Computed values

Formula  Symmetry  System  Method  Remark  Result
IrMnAc2O8  P-1, #2  -  r2SCAN+U  -  E_above_hull 67 meV per atom; calculated density 7.81 g/cm3; DFT+SOC formation energy -2.350 eV per atom
Ti4Cu3LaO12  Im-3, #204  -  r2SCAN+U  -  average interband ε₂ between 800 and 2500 nm 0.77
C6H8N2  P21/c, #14  at 3 gigapascals  DSH  -  calculated band gap 5.32 eV
BaAs2  Pc, #7  electron carriers  r2SCAN + SOC  The undoped crystal's own electrons and holes change the coefficient by 10 μV/K or more up to 10¹⁸ per cm³ at 600 K and up to 10¹⁹ at 900 K, and the second set's often at heavier doping and lower temperature too. Those values hang on the gap, and on giving electrons and holes the same relaxation time. r2SCAN usually makes a gap too narrow. HSE06 gives these bands a gap of 0.82 eV  Seebeck coefficient at 600 K and a carrier concentration of 1e+18 cm⁻³ -342 μV K⁻¹; Seebeck coefficient at 600 K and a carrier concentration of 1e+19 cm⁻³ -354 μV K⁻¹; Seebeck coefficient at 600 K and a carrier concentration of 1e+20 cm⁻³ -180 μV K⁻¹; Seebeck coefficient at 600 K and a carrier concentration of 1e+21 cm⁻³ -86 μV K⁻¹
InMgK2Cl6  R-3m, #166  -  r2SCAN+rVV10  -  potassium 3p occupation number per atom 6.0; occupied K 3p band center relative to the valence band maximum -13.26 eV; indium 5s occupation number per atom 1.4; occupied In 5s band center relative to the valence band maximum -3.19 eV; indium 5p occupation number per atom 1.1; chlorine 3p occupation number per atom 5.7
Cu2VZrGe4  P4mm, #99  -  DFT-r2SCAN  -  bulk modulus of elasticity 132 GPa
RuIrGaAl  Pmmm  -  DFT-r2SCAN  -  electric field gradient Vzz at Ru -4.41 ×10²¹ V/m²; ηQ(Ru) 0.27; Ru quadrupolar coupling magnitude 49.1 MHz; highest ν_NQR(Ru) 14.5 MHz; electric field gradient Vzz at Ga -1.84 ×10²¹ V/m²; ηQ(Ga) 0.13
Rb2ScSi4O10F  P21/m  -  DFT-r2SCAN  -  me* 0.52 m0